Computed values

Ge2B2O7 [#12] / DFT-r2SCAN / magnetic moment: 0.00 μB per formula unit
InSbTe3 [#10] / r2SCAN+rVV10 / magnetic moment: 0.00 μB/formula unit
Lu(CN2)Cl [#69] / DFT-PBE / magnetic moment per formula unit: 0.00 μB
NaCeVF6 [#163] / r2SCAN+U / total magnetic moment per formula unit: 0.00 μB
CuAlSi2P4 [I-4] / HSE06+D3 / magnetic moment per formula unit: 0.00 μB
lanthanum zinc pentaborate [#14] / DFT-r2SCAN / net moment per formula unit: 0.00 μB
TlGaThSe4 [P4/nbm] / DFT-r2SCAN / total magnetic moment per formula unit: 0.00 μB
GdZnAsO [#129] / DFT-r2SCAN / magnetic moment per formula unit: 0.00 μB